DFT results

[GGA-PBEsol] halite (NaCl), -0.75% biaxial strain parallel to (001): min. optical phonon freq. at Γ (imag. as negative) = 164.9 cm-1